* K2NaPuO5 (Immm): r²SCAN energy above hull (E_hull) 68 meV/atom, crystal binding energy relative to isolated atoms 4.43 eV atom⁻¹, mass per unit volume 4.55 g/cm^3, ΔEf with SOC -2.252 eV atom⁻¹
* AcCoN3 (No. 12): r2SCAN shifted to the HSE06 gap theoretical energy difference ΔE (absorption onset minus band gap) 0.21 eV, photon energy at which the direct absorption coefficient reaches 10 μm⁻¹ 1.92 eV, η_max of an ideal 0.5 μm thick solar cell (direct transitions only) 23.1 %
* Ti2O3 (No. 9): r2SCAN+U average electron effective mass 4.70 m_0
* CoPdAs4 (No. 10): r²SCAN ΔHf -0.29 eV atom⁻¹
* Li2CaMoF8 (No. 82): HSE06 maximum absolute local magnetic moment on Mo (atomic-sphere integration) 1.23 Bohr magnetons
* Ti3IrAgIn3 (No. 174): r2SCAN+SOC theoretical Eg 0.00 eV
* Rb5NaF6 (No. 12): r²SCAN average electron effective mass 0.50 m_0
* Zr3CdC (No. 221): PET-MAD-S 1.6 (machine-learned potential) volume per atom 18.9 Å³/atom
* Y5Co2O12 (P1): r2SCAN+U C24 15.7 GPa, C25 0.3 GPa, C26 -0.7 GPa, C34 2.3 GPa, C35 1.3 GPa, C36 0.0 GPa
* PtIn6Ge2O9 (Fm-3m), Cr on Pt's site: r2SCAN with HSE06 band edges no. of unpaired e⁻ (charge +1) 5, no. of unpaired e⁻ (charge 0) 4, no. of unpaired e⁻ (charge -1) 3
* MgAl2SnO6 (No. 164): r²SCAN volume per atom 11.3 Å³/atom
* La6CoIr2Au (No. 146): r²SCAN real part of the dielectric function at 633 nm -1.6, imaginary part of the dielectric function at 633 nm 17